{"formula": "C11H12Cl2", "sg": "P-1", "xc": "r²SCAN+rVV10", "energy above hull [meV/atom]": 349, "cohesive energy [eV/atom]": 4.50, "density [g/cm³]": 1.41}